1. Ge_Si at the A-type CoSi2/Si(111) interface, 0.65×10¹⁴ cm⁻²: DFT (r2SCAN) (remark: an idealized interface; this method failed its lab check) electron barrier change due to interface doping, ΦBn(doped) − ΦBn(clean) 0.00 eV
2. type-B CoSi2(111)/Si(111) interface with boron substituted for silicon, 0.65×10¹⁴ cm⁻²: DFT (r2SCAN) (remark: another sort of site lies lower; the Fermi level reaches a band edge; an idealized interface; this method failed its lab check) electron barrier change due to interface doping, ΦBn(doped) − ΦBn(clean) 0.23 eV
3. Pd dopant on the interfacial Ti site of the TiSi(010)/Si(110) contact, 0.8×10¹⁴ cm⁻²: DFT (r2SCAN) (remark: another sort of site lies lower; a nearly equal site gives another shift; an idealized interface; this method failed its lab check) electron barrier change due to interface doping, ΦBn(doped) − ΦBn(clean) -0.01 eV
4. Er3Si5(0001)/Si(111) interface with Ge substituted for Si, 1.3×10¹⁴ cm⁻²: hybrid DFT (HSE06) (remark: a coarse k-mesh; an idealized interface; the same calculation in r2SCAN failed its lab check) electron barrier change due to interface doping, ΦBn(doped) − ΦBn(clean) -0.01 eV
5. WSi2(110)/Si(001) interface with B substituted for Si, 1.12×10¹⁴ cm⁻²: DFT (r2SCAN) (remark: an idealized interface; this method failed its lab check) electron barrier change due to interface doping, ΦBn(doped) − ΦBn(clean) -0.03 eV
6. O-for-N substitution at the TiN(111)/GaN(10-10) interface, 3.03×10¹⁴ cm⁻²: DFT (r2SCAN) (remark: a lone dopant may differ; an idealized interface; this method failed its lab check on Si and Ge) electron barrier change due to interface doping, ΦBn(doped) − ΦBn(clean) -0.07 eV
7. Te in place of Si at the interface of MoSi2(110) on Si(001), 1.12×10¹⁴ per cm²: hybrid DFT (HSE06) (remark: an idealized interface; the same calculation in r2SCAN failed its lab check) electron barrier change due to interface doping, ΦBn(doped) − ΦBn(clean) -0.47 eV